r2SCAN meta-GGA gives Ca2Cu3AlSi4 [P-4m2] an E above hull of 10 meV per atom, a crystal binding energy relative to isolated atoms of 4.22 eV/atom, an electronic density of states at the Fermi level N(EF) of 0.22 per eV per atom, a band-structure Sommerfeld coefficient γ_band of 5.3 mJ/(mol K²) and a crystallographic density Dx of 4.14 g cm⁻³.
r²SCAN, harmonic, at constant volume gives TaPd2 [I4/mmm] an isochoric heat capacity at 298 K from r2SCAN harmonic lattice dynamics of 72.0 J/(mol K).